Simulation summary

r2SCAN+rVV10 predicts that In4GeSb2Po in I-42m has a DOS-weighted average of E − EF over occupied Ge 4p states of -2.42 eV, an electron occupation of the 5s subshell per antimony atom of 1.5, a DOS-weighted average of E − EF over occupied Sb 5s states of -9.34 eV, an electron occupation of the 5p subshell per antimony atom of 3.5, a DOS-weighted average of E − EF over occupied Sb 5p states of -2.51 eV and an electron occupation of the 6p subshell per polonium atom of 4.2.